Computed values

| Formula | Space group | Functional | Slope of the CB edge energy vs. temperature at T = 300 K in a fixed cell [meV/K] | Zero-point renormalization of the conduction band minimum at fixed lattice parameters [meV] | CBM renormalization at 300 K without thermal expansion [meV] |
|---|---|---|---|---|---|
| In2TeSe4 | I4/m | r2SCAN | -0.42 | -45 | -145 |